Calculated properties

| Crystal | Space group | Method | Remark | Result |
|---|---|---|---|---|
| Mn3N2 | I4/mmm | OFR2 | not the ground state | total magnetic moment 6.86 μB/formula unit |
| V$_5$S$_8$ (pentavanadium octasulfide) | No. 12 | PBEsol | other calculations of this phase find no net moment | net magnetisation 1.51 μB per formula unit |
| LiCoPO4 | R-3 | rev-vdW-DF2 | another spin order may be lower | total magnetic moment 3.00 μB per formula unit |
| BaLa$_2$O$_4$ | No. 122 | r2SCAN+rVV10 | - | total magnetic moment 0.00 μB/formula unit |